LiV2O4 (P2/m) | r2SCAN+U | formation energy: -2.4 eV per atom
RaSrHf2O6 (Cmcm) | r2SCAN | formation energy: -3.6 eV per atom
tetragonal Ga2AlSbAs2 (#119) | PBEsol | formation energy: -0.3 eV per atom
MnC2O4·2H2O (C2/c) | r2SCAN+U+rVV10 | formation energy: -1.3 eV per atom